First-principles data

Within r2SCAN+rVV10, LuOI (space group Pnma) is found to have a total moment μ_tot of 0.00 μB per formula unit.
Within DFT (PBE), monoclinic VNi2B12 (space group C2/c, no. 15) is found to have a magnetic moment of 0.00 μB/formula unit.
Within DFT (r2SCAN), orthorhombic Ni2AlSi (space group Pmc21, no. 26) is found to have a total magnetic moment per formula unit of 0.00 μB.
Within DFT (PBEsol), triclinic CrCo5 (space group P1, no. 1) (remark: doubtful; another spin order may be lower) is found to have a total spin moment per formula unit of 4.41 μB.